Simulation summary

crystal, space group, system, method, remark, result, measured
rhombohedral GaSiSbTe, R3m, -, HSE06+D3, -, net spin moment 0.00 μB per atom, -
"crystalline Zr/a-HfSiO4 interface, with 2 O/nm² at the interface", -, -, r2SCAN with HSE06 band edges, a learned potential made the glass; doubtful, p-type barrier height 4.818 eV, -
rhombohedral Mg3VRh4, R-3m, "Au_Rh (next to 7 Mg, 6 Rh and 1 V), 1 in 16", HSEsol, -, mean density of states in a window of roughly ±0.4 eV centred on EF 0.302 states/eV per atom, -
trigonal Mg2SiO4, P-3m1, +2% biaxial strain in the (0001) plane, GGA-PBEsol, -, lowest ω_opt(Γ) (< 0 if imaginary) 152.4 1/cm; ε∞ (isotropic average) 2.885; orientationally averaged refractive index in the long-wavelength limit 1.698; extraordinary minus ordinary refractive index 0.018, "unstrained Mg2SiO4 (forsterite, Pnma): size of the birefringence = 0.035 (at 589 nm); unstrained Mg2SiO4 (olivine): refractive index = 1.651 (at 589 nm, mean index)"
monoclinic Zr3Ti6CN2, C2/m, -, HSE, -, mean density of states in a window of roughly ±0.4 eV centred on EF 0.466 states/eV per atom, -
tetragonal Co2VSi, P4/mmm, -, r²SCAN, -, unscreened free-carrier plasma energy ħω_p 4.28 eV; lowest bare plasma energy over all polarisations 4.15 eV; lowest plasmon excitation energy 21.53 eV; solar absorptance at zero transmittance 43 %; visible transmittance T_vis at a film thickness of 10 nm 15 %; spectral width of the hyperbolic regime 0.00 eV, -
Ni9GaB8, Cmcm, -, r²SCAN, -, electric field gradient Vzz at Ga 3.05 ×10²¹ V/m²; quadrupole asymmetry parameter for gallium 0.16; magnitude of CQ(Ga) 12.6 MHz; highest pure quadrupole resonance frequency of gallium 6.34 MHz, -
orthorhombic Zr5Ti5Ge6, Amm2, -, r²SCAN, -, absorptive part of the interband relative permittivity at 3 eV 13; absorptive part of the interband relative permittivity at 5 eV 11, -
LaNiCuGa, R3m, +1.5% uniaxial strain along [1-100], GGA-PBEsol, -, lowest ω_opt(Γ) (< 0 if imaginary) 84.77 1/cm, -
orthorhombic SrCaZnP2, Cmc21, Cr_Zn, r2SCAN with HSE06 band edges, -, "E_ZPL (hole capture, initial charge -1) 0.70 eV; relaxation energy for hole capture in charge state -1 0.29 eV; avg. phonon energy (h⁺ capture at q = -1) 28 meV; lower bound on the Huang–Rhys factor S for hole capture in charge state -1 10.3; crossing-point barrier for nonradiative multiphonon hole capture by the center in charge state -1 0.14 eV; luminescence band maximum for radiative capture of a hole by the defect with charge -1 0.41 eV", -
CaScTiIr2, I-4m2, -, r²SCAN, -, calcium 3d density of states at the Fermi energy per eV per calcium atom 0.25; scandium 3d density of states at the Fermi energy per eV per scandium atom 0.39; titanium 3d density of states at the Fermi energy per eV per titanium atom 0.92; iridium 5d density of states at the Fermi energy per eV per iridium atom 0.19, -
cubic LiCuSe, F-43m, -, r²SCAN, -, net spin moment 0.00 μB per atom, -
Cu2PdAsSe4, I-4, -, r²SCAN, -, unscreened free-carrier plasma energy ħω_p 2.97 eV; lowest bare plasma energy over all polarisations 2.91 eV; lowest plasmon excitation energy 17.00 eV; solar absorptance at zero transmittance 56 %; visible transmittance T_vis at a film thickness of 10 nm 43 %; spectral width of the hyperbolic regime 0.00 eV, -
hexagonal Sc3CoAl3Ge2, P-62m, -, r²SCAN, -, ratio of absorption cross-section to particle volume for a small sphere suspended in water at wavelengths of 400 to 700 nm 10 μm²/μm³; ratio of absorption cross-section to particle volume for a small sphere suspended in water at wavelengths of 700 to 1350 nm 3.4 μm²/μm³, -
orthorhombic Ba4AsBr5, Immm, -, optB86b-vdW, -, effective mass of electrons 0.47 m_e, -
trigonal Y2Rh3PtIn2, P3m1, -, r²SCAN, -, real part of the dielectric function at 633 nm -5.9; Im(ε) at 633 nm 20, -
AlAs, -, "carriers: electrons, per-atom: 0.05", r²SCAN, -, superconducting critical temperature Tc with 0.05 added electrons per atom in r2SCAN 0.0 K; r2SCAN-based critical temperature for superconductivity in anisotropic theory under n-type doping of 0.05 electrons per atom 0.0 K; r2SCAN electron-phonon coupling constant λ at a doping of 0.05 electrons per atom 0.204; logarithmic moment ω_log of the r2SCAN Eliashberg spectral function at a doping level of 0.05 e⁻/atom 23.4 meV, -
tetragonal Ba2Zn4GaSi3, P-4m2, -, r²SCAN, -, nearest-neighbour bond length d(Zn–Si) 2.56 Å; nearest-neighbour bond length d(Zn–Ga) 2.62 Å; nearest-neighbour bond length d(Ba–Si) 3.36 Å, -
Pb3MgSe4, R-3m, -, r2SCANh, -, calculated band gap Eg 0.96 eV, -
orthorhombic BaSm2CuO5, Pnma, -, revPBE+D3, 4f moments left out, spin moment of copper 0.55 μ_B, -
PuI2Cl6, C2/c, -, r2SCAN+rVV10, -, energy above hull (E_hull) 82 meV/atom; E_coh 2.83 eV atom⁻¹; mass density 3.86 g/cm^3; formation enthalpy with spin-orbit coupling -1.244 eV atom⁻¹, -
monoclinic CaPuO2I, P21/m, -, r2SCAN+U, -, E_f -2.97 eV atom⁻¹, -
half-Heusler MgPtSb, -, -, r²SCAN, -, real part of the dielectric function at 633 nm -2.9; Im(ε) at 633 nm 2.8, -
rhombohedral SrGe2As2, R-3m, -, r2SCAN+rVV10, -, real part of the dielectric function at 633 nm 19; Im(ε) at 633 nm 15, -
beta-Ga2O3, C2/m, Fe_Ga-F_O complex, HSE, -, pairing energy for Fermi level at the host's own trapped hole's level (positive if bound) -0.31 eV; pairing energy for Fermi energy at mid-gap (positive if bound) 0.01 eV; pairing energy for Fermi energy at the conduction band edge (positive if bound) 0.75 eV; pairing energy for neutral pair from neutral constituents (positive if bound) 1.14 eV, -
Fd-3m YIr2(110) on F-43m GaSb(110), -, -, r2SCAN+rVV10, -, shortest nearest-neighbour distance across the interface 2.43 Å; interfacial dipole shift 0.0772 eV, -
Nb2O2(SO4)3, Pna21, "O vacancy, site 4a at 0.12 0.65 0.23, in the growth that favours it most", r2SCAN with HSE06 band edges, -, formation energy at the VBM for charge state +2 -3.63 eV; formation energy at the VBM for charge state +1 -1.04 eV; formation energy at the VBM for charge state 0 2.59 eV, -
rhombohedral InF3, R-3c, Zn_In, r2SCAN with HSE06 band edges, further charges may be stable, acceptor ionization energy (0/-1) 3.46 eV; trap depth Ec − Et (0/-1) 2.99 eV, -
monoclinic SrLa2Ni, C2/m, -, r²SCAN, -, nearest-neighbour bond length d(La–Ni) 2.62 Å; nearest-neighbour Sr–Sr distance 4.06 Å, -
Sr2Pt4Si2As, I-4m2, -, r²SCAN, -, modulus of elasticity in shear 43 GPa; Young modulus 116 GPa, -
monoclinic Ca4LaO(BO3)3, Cm, -, r²SCAN, -, energy above hull (E_hull) 1 meV/atom; E_coh 6.51 eV atom⁻¹; mass density 3.51 g/cm^3, -
bilayer with MoS2 on top of MoO3, -, -, r2SCAN+rVV10 with HSE06 band edges, "unreliable, as it has next to no gap", ΔEc (top layer relative to the bottom layer) 1.50 eV, -